When NbNiSi2 (I-4m2) is calculated with PET-OMat-S (machine-learned potential), the cell volume is 108.8 Å³, the number of formula units Z is 2 and the volume per atom is 13.60 Å³.
When tetragonal CaCdSn2 (No. 123) is calculated with PBE, the unit-cell volume is 104.9 Å³ and the number of atoms in the cell is 4.
We ran PET-MAD-S 1.6 (machine-learned potential) on CdHg3Zn3Te7 (R3m) and found that its volume of the unit cell (hexagonal axes) is 1360 Å³ and its number of atoms in the cell is 42.
When La16VSi11 (P-4) is calculated with r2SCAN, the cell volume is 817.9 Å³ and the number of formula units Z is 1.
We ran r2SCAN on orthorhombic UHf2N4 (No. 63) and found that its unit cell volume (28 atoms) is 353.4 Å³.
When cubic Rb2ZrI6 (No. 225) is calculated with LDA, the unit cell volume (36 atoms) is 1349 Å³ and the volume per atom is 37.46 Å³.
We ran HSE06+D3 on bismuthinite (Bi2S3) (Pnma) and found that its cell volume (Z = 4) is 501.7 Å³.
When YSeF (P4/nmm) is calculated with LDA, the conventional cell volume (6 atoms) is 99.84 Å³.
We ran MACE-MPA-0 (machine-learned potential) on Hf6CoBi2 (P-62m) and found that its unit cell volume is 191.8 Å³ and its number of formula units Z is 1.
We ran MACE-MPA-0 (machine-learned potential) on monoclinic Ti2PdPtSi4 (No. 6) (remark: doubtful: it relaxed to a cell whose proportions differ from the given one's by over 8%) and found that its unit cell volume is 125.7 Å³, its number of formula units Z is 1 and its volume per atom is 15.71 Å³.
We ran PBEsol on cubic GeTe (Fm-3m) and found that its unit-cell volume is 205.8 Å³ and its number of formula units Z is 4.
We ran r2SCAN on trigonal LiSrZnF6 (No. 149) and found that its volume of the conventional unit cell is 119.5 Å³ and its number of formula units Z is 1.
When hexagonal GaAlCO (No. 186) is calculated with PBEsol, the unit cell volume is 84.49 Å³ and the number of formula units Z is 2.
We ran r2SCAN on tetragonal Ag4Cd5Al (No. 123) and found that its volume of the unit cell is 189.2 Å³, its number of formula units Z is 1 and its volume per atom is 18.92 Å³.
When orthorhombic SrSnNbN3 (No. 62) is calculated with r2SCAN, the volume of the unit cell is 445.9 Å³, the number of atoms in the cell is 24 and the volume per atom is 18.58 Å³.
When triclinic Cs2CuI8 (No. 2) is calculated with r2SCAN+rVV10, the volume of the unit cell is 468.6 Å³ and the number of formula units Z is 1.
When rhombohedral carbonyl sulfide (No. 160) is calculated with r2SCAN+rVV10, the volume of the conventional unit cell (hexagonal axes, 9 atoms) is 178.0 Å³.
When TiGa3 (Pm-3m) is calculated with HSE03, the unit-cell volume (4 atoms) is 62.61 Å³ and the volume per atom is 15.65 Å³.
When MoPt2-type VPt2 (Immm) is calculated with HSE06, the unit cell volume (6 atoms) is 87.78 Å³ and the volume per atom is 14.63 Å³.
When tetragonal Ta3In (No. 123) is calculated with HISS, the conventional cell volume (4 atoms) is 74.21 Å³.
When monoclinic SrGe5Te6 (No. 12) is calculated with PBEsol, the unit cell volume is 660.8 Å³ and the number of atoms in the cell is 24.
When BiAl(AsO3)(BO3) (P1) is calculated with r2SCAN, the unit cell volume is 146.8 Å³ and the number of atoms in the cell is 10.
We ran PBEsol on tetragonal LaY2Cd (No. 123) and found that its unit-cell volume (Z = 1) is 115.4 Å³.
When tetragonal Na2GeN2 (No. 139) is calculated with GAM, the unit cell volume (Z = 2) is 175.0 Å³.
When 1T-niobium disulfide is calculated with optPBE-vdW, the unit-cell volume (Z = 1) is 60.47 Å³.
We ran PBEsol on tetragonal GaSn2Sb (No. 122) and found that its unit cell volume (16 atoms) is 511.0 Å³.
We ran PET-OMAD-S (machine-learned potential) on orthorhombic Ca2MgIn3Zn4 (No. 21) and found that its volume of the unit cell is 432.8 Å³ and its number of formula units Z is 2.
When tetragonal RbCoO2 (No. 129) is calculated with r2SCAN+U, the unit cell volume is 123.4 Å³, the number of atoms in the cell is 8 and the volume per atom is 15.43 Å³.
We ran PBEsol on tetragonal MgPt2Al (No. 123) and found that its cell volume (Z = 1) is 58.62 Å³.
We ran rMS-RPBEl on Cu2SiSe3 (Cmc21) and found that its volume of the conventional unit cell is 503.5 Å³, its number of formula units Z is 4 and its volume per atom is 20.98 Å³.
When purple plague (AuAl2) is calculated with PBEsol, the unit cell volume is 216.5 Å³ and the number of atoms in the cell is 12.
When rhombohedral NaNdS2 (No. 166) is calculated with r2SCAN, the unit cell volume (hexagonal axes, Z = 3) is 293.6 Å³ and the volume per atom is 24.47 Å³.